DFT results

compound, functional, remark, result
P3121 BaZnO2(0001) on C2/m As2Te3(100), r²SCAN+rVV10, -, work of separation 0.497 J m-2; shortest distance across the interface 1.82 Å; dipole potential step across the interface -1.37 eV
orthorhombic SiSe2(010)/rhombohedral RbSmO2(0001), r²SCAN+rVV10, -, work of separation 0.182 J m-2; shortest distance across the interface 3.67 Å; dipole potential step across the interface 1.99 eV
Pm-3m YPt3(110) on Pnma ThS2(011), r²SCAN+rVV10, this method failed a lab check: work of separation, work of separation 2.36 J m-2
trigonal La2O2S(0001)/cubic K2SiF6(111), r²SCAN+rVV10, -, work of separation 0.309 J m-2; shortest distance across the interface 2.66 Å; dipole potential step across the interface 0.922 eV
Fm-3m Al(100) on C2/m Nb2Se(001), r²SCAN+rVV10, -, work of separation 1.38 J m-2; shortest distance across the interface 2.76 Å; V_CPD 0.749 eV
cubic AlP(110)/rhombohedral KNdS2(10-14), r²SCAN+rVV10, -, work of separation 0.49 J m-2; shortest distance across the interface 2.33 Å; dipole potential step across the interface 1.28 eV
Sn(100) on HfO2(111) (baddeleyite structure), r²SCAN+rVV10, this method failed a lab check: a work of adhesion's change between two substrates, work of separation 0.50 J m-2; adhesion work (no more than twice the surface energy of the metal) 0.50 J m-2; contact angle 99 deg
"cubic Pd3Sn(100)/fcc Au(100), fit 2", r²SCAN+rVV10, -, work of separation 3.60 J m-2; shortest distance across the interface 2.81 Å; V_CPD -0.160 eV
Pm-3m K3OI(110) on Pbcn CaNb2O6(010), r²SCAN+rVV10, -, work of separation 0.39 J m-2; shortest distance across the interface 2.69 Å; dipole potential step across the interface -2.18 eV
Pd(111) on SnO2(101) (rutile structure), r²SCAN+rVV10, this method failed a lab check: a work of adhesion's change between two substrates, work of separation 1.72 J m-2; adhesion work (no more than twice the surface energy of the metal) 1.72 J m-2; contact angle 95 deg
"tetragonal Bi2OS2(001)/tetragonal Ba2SnO4(001), fit 2", r²SCAN+rVV10, -, work of separation 0.391 J m-2; shortest distance across the interface 3.11 Å; dipole potential step across the interface 0.689 eV
tetragonal W2B(001)/monoclinic Al2O3(100), r²SCAN+rVV10, this method failed a lab check: work of separation, work of separation 1.47 J m-2